{"formula": "monoclinic BiAsTe3", "sg": "C2/m, monoclinic", "xc": "HSE06+D3(BJ)", "unit cell volume (20 atoms) [Å³]": 593.0}
{"formula": "trigonal tin(IV) oxide", "sg": "P3121, trigonal", "xc": "DFT (LDA)", "unit cell volume (9 atoms) [Å³]": 133.5}
{"formula": "Mo2V2S3Te5", "sg": "P3m1", "xc": "vdW-DF2", "unit cell volume (12 atoms) [Å³]": 307.5}
{"formula": "trigonal tungsten niobium carbide (W2NbC3)", "sg": "P-3m1, trigonal", "xc": "DFT (PBE)", "unit cell volume (Z = 1) [Å³]": 64.42, "volume per atom [Å³]": 10.74}
{"formula": "orthorhombic titanium niobium silicide (TiNb2Si6)", "sg": "C222, orthorhombic", "xc": "DFT (PBEsol)", "unit cell volume [Å³]": 255.6, "number of formula units Z": 2}
{"formula": "orthorhombic lead sulfide (PbS3)", "sg": "Aea2, orthorhombic", "xc": "r²SCAN+rVV10", "unit cell volume [Å³]": 391.8, "number of atoms in the cell": 16, "volume per atom [Å³]": 24.49}
{"formula": "tetragonal intermetallic Cs3In4Bi4", "sg": "I4/mmm, tetragonal", "xc": "r²SCAN+rVV10", "unit cell volume (22 atoms) [Å³]": 877.4}
{"formula": "tetragonal MgBaAsBr", "sg": "P4/nmm, tetragonal", "xc": "DFT (PBEsol)", "unit cell volume [Å³]": 226.4, "number of atoms in the cell": 8}
{"formula": "tetragonal lithium aluminum disulfide", "sg": "I-42d, tetragonal", "xc": "DFT (r2SCAN)", "unit cell volume (Z = 4) [Å³]": 316.7}
{"formula": "cubic intermetallic Mo6PtAl", "sg": "Pm-3, cubic", "xc": "PET-OMAD-S (machine-learned potential)", "unit cell volume (Z = 1) [Å³]": 120.4}
{"formula": "rhombohedral SrBaSbCl", "sg": "R3m, rhombohedral", "xc": "hybrid DFT (HSE06)", "unit cell volume (hexagonal axes) [Å³]": 456.2, "number of formula units Z": 3}
{"formula": "tetradymite-type Sb2SeTe2", "xc": "r²SCAN+rVV10", "unit cell volume (hexagonal axes) [Å³]": 464.4, "number of formula units Z": 3, "volume per atom [Å³]": 30.96}